crystal	symmetry	theory	result
Zr8Pd3In	P4/mmm	r2SCAN	bare conduction-electron plasma energy Ep 3.64 eV; minimum unscreened plasma energy over polarizations 2.78 eV; lowest volume plasmon energy Ep 14.32 eV; LSPR quality factor −ε′/ε″ (λ = 633 nm) 0.11; percentage of solar radiation absorbed by an opaque slab 39 %; daylight transmittance of a 10 nm film 18 %
Zr2Pt4AlSi3	P-4m2	r2SCAN	bare conduction-electron plasma energy Ep 2.65 eV; minimum unscreened plasma energy over polarizations 2.60 eV; lowest volume plasmon energy Ep 19.76 eV; percentage of solar radiation absorbed by an opaque slab 49 %; daylight transmittance of a 10 nm film 23 %; width of the hyperbolic region 0.00 eV